CdZrPbO5 (P-1)
functional: GGA-PBEsol
volume of the conventional unit cell (16 atoms): 220.9 Å³

MnNi2Sn3O9 (C2/c)
functional: PBE+U
volume of the conventional unit cell (Z = 4): 713.4 Å³
volume per atom: 11.89 Å³

Li2CaOS (P4/mmm)
functional: MS-PBEl
volume of the conventional unit cell: 74.49 Å³
number of formula units Z: 1
volume per atom: 14.90 Å³

ordered Ta0.25Nb0.75O2 (Cmmm)
functional: r²SCAN
volume of the conventional unit cell: 283.4 Å³
number of atoms in the cell: 24
volume per atom: 11.81 Å³